Calculated properties

When C1 Pb3 Si6 (#44) is calculated with PET-OMAD-S (machine-learned potential), the formation energy from the elements is 0.56 eV per atom.
When Be8SeO7 (P3m1) is calculated with PBEsol, the formation energy from the elements is -2.35 eV per atom.